First-principles data

compound & space group & functional & result \\
\hline
Ba-Ag-Au compound Ba$_2$Ag$_5$Au$_3$ & Ibam, No. 72 & r²SCAN & mean Bader basin volume (Ba) 26.7 Å³; mean Bader basin volume (Ag) 21.9 Å³; mean Bader basin volume (Au) 27.3 Å³ \\
Sr2YBiO6 & Fm-3m & r²SCAN & mean Bader basin volume (Sr) 18.6 Å³; mean Bader basin volume (Y) 11.4 Å³; mean Bader basin volume (Bi) 11.5 Å³; mean Bader basin volume (O) 15.5 Å³ \\
C10H16CdN6NiO2 & C2/c & r2SCAN+rVV10 & mean Bader basin volume (Cd) 15.2 Å³; mean Bader basin volume (Ni) 12.5 Å³; mean Bader basin volume (C) 9.1 Å³; mean Bader basin volume (O) 13.0 Å³; mean Bader basin volume (N) 18.2 Å³; mean Bader basin volume (H) 6.2 Å³ \\
BiMg$_2$O$_6$As & Cmcm, No. 63 & r²SCAN & mean Bader basin volume (Bi) 21.1 Å³; mean Bader basin volume (Mg) 4.9 Å³; mean Bader basin volume (As) 7.4 Å³; mean Bader basin volume (O) 15.4 Å³ \\
V-Pd-In compound VPd$_9$In$_2$ & P4/mmm, No. 123 & r²SCAN & mean Bader basin volume (V) 10.1 Å³; mean Bader basin volume (Pd) 16.3 Å³; mean Bader basin volume (In) 14.6 Å³ \\
AuMn$_4$SiC$_2$ & P$\bar{6}$m2, No. 187 & r²SCAN & mean Bader basin volume (Mn) 9.3 Å³; mean Bader basin volume (Au) 19.3 Å³; mean Bader basin volume (Si) 15.5 Å³; mean Bader basin volume (C) 9.4 Å³ \\
tin antimonide Sn$_2$Sb & I4/mmm, No. 139 & r2SCAN+rVV10 & mean Bader basin volume (Sn) 26.4 Å³; mean Bader basin volume (Sb) 28.5 Å³ \\
Co-Pd compound Co$_2$Pd & I4/mmm, No. 139 & r²SCAN & mean Bader basin volume (Co) 10.9 Å³; mean Bader basin volume (Pd) 15.9 Å³ \\
Al$_3$CuYGd$_2$Si$_2$ & Amm2, No. 38 & r²SCAN & mean Bader basin volume (Gd) 17.9 Å³; mean Bader basin volume (Y) 15.7 Å³; mean Bader basin volume (Cu) 21.5 Å³; mean Bader basin volume (Al) 14.9 Å³; mean Bader basin volume (Si) 28.4 Å³ \\
rhodium silicide Rh$_3$Si$_4$ & Pnma, No. 62 & r²SCAN & mean Bader basin volume (Rh) 17.7 Å³; mean Bader basin volume (Si) 11.5 Å³ \\
Pd-Pt-In compound Pd$_2$Pt$_8$In & C2/m, No. 12 & r²SCAN & mean Bader basin volume (Pd) 14.0 Å³; mean Bader basin volume (Pt) 16.3 Å³; mean Bader basin volume (In) 12.3 Å³ \\
AsS & P2$_1$2$_1$2$_1$, No. 19 & r2SCAN+rVV10 & mean Bader basin volume (As) 24.7 Å³; mean Bader basin volume (S) 30.1 Å³ \\